DFT results

formula; space group; system; method; remark; result
Li4As2O7; P-1; electrons; r²SCAN + spin-orbit coupling; -; "maximum power factor per unit relaxation time (PF/τ) at room temperature 3.2 ×10¹⁰ W/(m K² s); maximum power factor per unit relaxation time (PF/τ) at 600 K 8.9 ×10¹⁰ W/(m K² s); maximum power factor per unit relaxation time (PF/τ) at 900 K 16 ×10¹⁰ W/(m K² s)"
MgAlON; Pca2₁; mobile holes (h⁺); r²SCAN + spin-orbit coupling; -; "maximum power factor per unit relaxation time (PF/τ) at room temperature 10 ×10¹⁰ W/(m K² s); maximum power factor per unit relaxation time (PF/τ) at 600 K 17 ×10¹⁰ W/(m K² s); maximum power factor per unit relaxation time (PF/τ) at 900 K 23 ×10¹⁰ W/(m K² s)"
La-Cu-Sn compound LaCuSn; P6₃/mmc; conduction-band electrons; r²SCAN + spin-orbit coupling; The undoped crystal's own electrons and holes change the coefficient by 10 μV/K or more up to 10²¹ per cm³ at 300 K, up to 10²¹ at 600 K and up to 10²¹ at 900 K, and the second set's often at heavier doping and lower temperature too. Those values hang on the overlap, and on giving electrons and holes the same relaxation time. r2SCAN can close a real gap. HSE06 gives these bands no gap; "maximum power factor per unit relaxation time (PF/τ) at room temperature 1.2 ×10¹⁰ W/(m K² s); maximum power factor per unit relaxation time (PF/τ) at 600 K 6.8 ×10¹⁰ W/(m K² s); maximum power factor per unit relaxation time (PF/τ) at 900 K 13 ×10¹⁰ W/(m K² s)"
Cu2Al2TeS3; C2; holes; r²SCAN + spin-orbit coupling; -; "maximum power factor per unit relaxation time (PF/τ) at room temperature 19 ×10¹⁰ W/(m K² s); maximum power factor per unit relaxation time (PF/τ) at 600 K 37 ×10¹⁰ W/(m K² s); maximum power factor per unit relaxation time (PF/τ) at 900 K 45 ×10¹⁰ W/(m K² s)"
Ag2In2SeS3; C2; electrons; HSE06 + spin-orbit coupling; -; "maximum power factor per unit relaxation time (PF/τ) at room temperature 1.5 ×10¹⁰ W/(m K² s); maximum power factor per unit relaxation time (PF/τ) at 600 K 4.2 ×10¹⁰ W/(m K² s); maximum power factor per unit relaxation time (PF/τ) at 900 K 7.5 ×10¹⁰ W/(m K² s)"
calcium aluminum arsenide Ca₃Al₂As₄; C2/c; conduction-band electrons; HSE06 + spin-orbit coupling; -; "maximum power factor per unit relaxation time (PF/τ) at room temperature 14 ×10¹⁰ W/(m K² s); maximum power factor per unit relaxation time (PF/τ) at 600 K 31 ×10¹⁰ W/(m K² s); maximum power factor per unit relaxation time (PF/τ) at 900 K 45 ×10¹⁰ W/(m K² s)"
wurtzite AlP; P63mc; electrons; r²SCAN + spin-orbit coupling; -; "maximum power factor per unit relaxation time (PF/τ) at room temperature 32 ×10¹⁰ W/(m K² s); maximum power factor per unit relaxation time (PF/τ) at 600 K 90 ×10¹⁰ W/(m K² s); maximum power factor per unit relaxation time (PF/τ) at 900 K 150 ×10¹⁰ W/(m K² s)"
thallium beryllium fluoride TlBe₂F₅; C2/c; conduction-band electrons; HSE06 + spin-orbit coupling; -; "maximum power factor per unit relaxation time (PF/τ) at room temperature 4.0 ×10¹⁰ W/(m K² s); maximum power factor per unit relaxation time (PF/τ) at 600 K 10 ×10¹⁰ W/(m K² s)"
magnesium cadmium oxide Mg₅CdO₆; C2/m; mobile holes (h⁺); r²SCAN + spin-orbit coupling; -; "maximum power factor per unit relaxation time (PF/τ) at room temperature 7.3 ×10¹⁰ W/(m K² s); maximum power factor per unit relaxation time (PF/τ) at 600 K 20 ×10¹⁰ W/(m K² s); maximum power factor per unit relaxation time (PF/τ) at 900 K 33 ×10¹⁰ W/(m K² s)"
bismuth titanium oxide Bi₂TiO₅; Pnma; mobile holes (h⁺); HSE06 + spin-orbit coupling; -; "maximum power factor per unit relaxation time (PF/τ) at room temperature 12 ×10¹⁰ W/(m K² s); maximum power factor per unit relaxation time (PF/τ) at 600 K 28 ×10¹⁰ W/(m K² s); maximum power factor per unit relaxation time (PF/τ) at 900 K 40 ×10¹⁰ W/(m K² s)"
Ag₂HgSiTe₂Se₂; C2; mobile holes (h⁺); r²SCAN + spin-orbit coupling; The undoped crystal's own electrons and holes change the coefficient by 10 μV/K or more up to 10¹⁸ per cm³ at 600 K and up to 10¹⁹ at 900 K, and the second set's often at heavier doping and lower temperature too. Those values, of which some even have their sign reversed, hang on the gap, and on giving electrons and holes the same relaxation time. r2SCAN usually makes a gap too narrow. HSE06 gives these bands a gap of 0.88 eV; highest power factor normalised by the relaxation time at room temperature with a Seebeck coefficient of magnitude no less than 100 microvolts per K 14 ×10¹⁰ W/(m K² s)
CaNb₂O₃(PO₄)₂; C2/c; conduction-band electrons; HSE06 + spin-orbit coupling; -; "maximum power factor per unit relaxation time (PF/τ) at room temperature 14 ×10¹⁰ W/(m K² s); maximum power factor per unit relaxation time (PF/τ) at 600 K 23 ×10¹⁰ W/(m K² s); maximum power factor per unit relaxation time (PF/τ) at 900 K 30 ×10¹⁰ W/(m K² s)"
strontium magnesium fluoride Sr₄Mg₃F₁₄; P-62m; conduction-band electrons; r²SCAN + spin-orbit coupling; -; "maximum power factor per unit relaxation time (PF/τ) at room temperature 3.1 ×10¹⁰ W/(m K² s); maximum power factor per unit relaxation time (PF/τ) at 600 K 8.5 ×10¹⁰ W/(m K² s); maximum power factor per unit relaxation time (PF/τ) at 900 K 15 ×10¹⁰ W/(m K² s)"
Sb₂AsSe₂; C2/m; conduction-band electrons; HSE06 + spin-orbit coupling; -; "maximum power factor per unit relaxation time (PF/τ) at room temperature 6.0 ×10¹⁰ W/(m K² s); maximum power factor per unit relaxation time (PF/τ) at 600 K 20 ×10¹⁰ W/(m K² s); maximum power factor per unit relaxation time (PF/τ) at 900 K 38 ×10¹⁰ W/(m K² s)"
cesium magnesium hydride CsMgH₃; R-3m; mobile holes (h⁺); r²SCAN + spin-orbit coupling; -; "maximum power factor per unit relaxation time (PF/τ) at room temperature 18 ×10¹⁰ W/(m K² s); maximum power factor per unit relaxation time (PF/τ) at 600 K 36 ×10¹⁰ W/(m K² s); maximum power factor per unit relaxation time (PF/τ) at 900 K 44 ×10¹⁰ W/(m K² s)"
CaMgZnF6; P-31c; electrons; HSE06 + spin-orbit coupling; -; "maximum power factor per unit relaxation time (PF/τ) at room temperature 3.0 ×10¹⁰ W/(m K² s); maximum power factor per unit relaxation time (PF/τ) at 900 K 17 ×10¹⁰ W/(m K² s)"
Li4Sr3Sb4; Immm; electrons; r²SCAN + spin-orbit coupling; The undoped crystal's own electrons and holes change the coefficient by 10 μV/K or more up to 10²⁰ per cm³ at 300 K, up to 10²⁰ at 600 K and up to 10²⁰ at 900 K, and the second set's often at heavier doping and lower temperature too. Those values hang on the overlap, and on giving electrons and holes the same relaxation time. r2SCAN can close a real gap. HSE06 gives these bands no gap; "maximum power factor per unit relaxation time (PF/τ) at room temperature 1.6 ×10¹⁰ W/(m K² s); maximum power factor per unit relaxation time (PF/τ) at 600 K 5.1 ×10¹⁰ W/(m K² s); maximum power factor per unit relaxation time (PF/τ) at 900 K 9.0 ×10¹⁰ W/(m K² s)"
Cu2ZnSnS4; P-42m; holes; HSE06 + spin-orbit coupling; -; highest power factor normalised by the relaxation time at room temperature with a Seebeck coefficient of magnitude no less than 100 microvolts per K 15 ×10¹⁰ W/(m K² s)
Sr3MgTa2O9; P-3m1; electrons; HSE06 + spin-orbit coupling; -; highest power factor normalised by the relaxation time at room temperature with a Seebeck coefficient of magnitude no less than 100 microvolts per K 3.8 ×10¹⁰ W/(m K² s)
GeP₂Se₆; R3; mobile holes (h⁺); HSE06 + spin-orbit coupling; -; "maximum power factor per unit relaxation time (PF/τ) at room temperature 25 ×10¹⁰ W/(m K² s); maximum power factor per unit relaxation time (PF/τ) at 600 K 45 ×10¹⁰ W/(m K² s); maximum power factor per unit relaxation time (PF/τ) at 900 K 53 ×10¹⁰ W/(m K² s)"
α-HfNBr; -; conduction-band electrons; HSE06 + spin-orbit coupling; -; "maximum power factor per unit relaxation time (PF/τ) at room temperature 6.8 ×10¹⁰ W/(m K² s); maximum power factor per unit relaxation time (PF/τ) at 600 K 13 ×10¹⁰ W/(m K² s); maximum power factor per unit relaxation time (PF/τ) at 900 K 18 ×10¹⁰ W/(m K² s)"
Mo-Al compound Mo₃Al₈; C2/m; mobile holes (h⁺); r²SCAN + spin-orbit coupling; The undoped crystal's own electrons and holes change the coefficient by 10 μV/K or more up to 10²⁰ per cm³ at 300 K, up to 10²¹ at 600 K and up to 10²¹ at 900 K, and the second set's often at heavier doping and lower temperature too. Those values, of which some even have their sign reversed, hang on the overlap, and on giving electrons and holes the same relaxation time. HSE06 gives these bands a gap of 0.18 eV; "maximum power factor per unit relaxation time (PF/τ) at room temperature 6.4 ×10¹⁰ W/(m K² s); maximum power factor per unit relaxation time (PF/τ) at 600 K 14 ×10¹⁰ W/(m K² s); maximum power factor per unit relaxation time (PF/τ) at 900 K 9.0 ×10¹⁰ W/(m K² s)"
AgCuHgGeS₄; I-4; mobile holes (h⁺); r²SCAN + spin-orbit coupling; The undoped crystal's own electrons and holes change the coefficient by 10 μV/K or more up to 10¹⁸ per cm³ at 300 K, up to 10¹⁹ at 600 K and up to 10²⁰ at 900 K, and the second set's often at heavier doping and lower temperature too. Those values, of which some even have their sign reversed, hang on the gap, and on giving electrons and holes the same relaxation time. r2SCAN usually makes a gap too narrow. HSE06 gives these bands a gap of 1.03 eV; "maximum power factor per unit relaxation time (PF/τ) at room temperature 16 ×10¹⁰ W/(m K² s); maximum power factor per unit relaxation time (PF/τ) at 600 K 46 ×10¹⁰ W/(m K² s); maximum power factor per unit relaxation time (PF/τ) at 900 K 65 ×10¹⁰ W/(m K² s)"
AlZrSbO₆; P4₂nm; conduction-band electrons; HSE06 + spin-orbit coupling; -; highest power factor normalised by the relaxation time at 600 K with a Seebeck coefficient of magnitude no less than 100 microvolts per K 15 ×10¹⁰ W/(m K² s)
K₂ZrGe₂O₇; C2/c; conduction-band electrons; HSE06 + spin-orbit coupling; -; "maximum power factor per unit relaxation time (PF/τ) at room temperature 3.9 ×10¹⁰ W/(m K² s); maximum power factor per unit relaxation time (PF/τ) at 600 K 8.9 ×10¹⁰ W/(m K² s); maximum power factor per unit relaxation time (PF/τ) at 900 K 15 ×10¹⁰ W/(m K² s)"
SrSbF₅; Pbcm; mobile holes (h⁺); r²SCAN + spin-orbit coupling; -; "maximum power factor per unit relaxation time (PF/τ) at room temperature 6.9 ×10¹⁰ W/(m K² s); maximum power factor per unit relaxation time (PF/τ) at 600 K 13 ×10¹⁰ W/(m K² s); maximum power factor per unit relaxation time (PF/τ) at 900 K 18 ×10¹⁰ W/(m K² s)"
Sr5Bi2O2; P4/mmm; holes; HSE06 + spin-orbit coupling; -; highest power factor normalised by the relaxation time at room temperature with a Seebeck coefficient of magnitude no less than 100 microvolts per K 2.2 ×10¹⁰ W/(m K² s)
barium platinum zirconium oxide Ba₂PtZrO₆; Fm-3m; conduction-band electrons; r²SCAN + spin-orbit coupling; -; "maximum power factor per unit relaxation time (PF/τ) at room temperature 37 ×10¹⁰ W/(m K² s); maximum power factor per unit relaxation time (PF/τ) at 600 K 67 ×10¹⁰ W/(m K² s); maximum power factor per unit relaxation time (PF/τ) at 900 K 92 ×10¹⁰ W/(m K² s)"
Y2TeS2; Immm; electrons; r²SCAN + spin-orbit coupling; -; "maximum power factor per unit relaxation time (PF/τ) at room temperature 15 ×10¹⁰ W/(m K² s); maximum power factor per unit relaxation time (PF/τ) at 600 K 43 ×10¹⁰ W/(m K² s); maximum power factor per unit relaxation time (PF/τ) at 900 K 70 ×10¹⁰ W/(m K² s)"
ordered Sr₀.₅Ca₀.₅CO₃; Pmc2₁; conduction-band electrons; r²SCAN + spin-orbit coupling; -; "maximum power factor per unit relaxation time (PF/τ) at room temperature 5.6 ×10¹⁰ W/(m K² s); maximum power factor per unit relaxation time (PF/τ) at 600 K 15 ×10¹⁰ W/(m K² s); maximum power factor per unit relaxation time (PF/τ) at 900 K 20 ×10¹⁰ W/(m K² s)"
ordered Hf₀.₅Zr₀.₅O₂; P-4m2; mobile holes (h⁺); r²SCAN + spin-orbit coupling; -; "maximum power factor per unit relaxation time (PF/τ) at room temperature 53 ×10¹⁰ W/(m K² s); maximum power factor per unit relaxation time (PF/τ) at 600 K 92 ×10¹⁰ W/(m K² s); maximum power factor per unit relaxation time (PF/τ) at 900 K 110 ×10¹⁰ W/(m K² s)"
Sb₂S₃; R-3m; mobile holes (h⁺); HSE06 + spin-orbit coupling; -; highest power factor normalised by the relaxation time at room temperature with a Seebeck coefficient of magnitude no less than 100 microvolts per K 23 ×10¹⁰ W/(m K² s)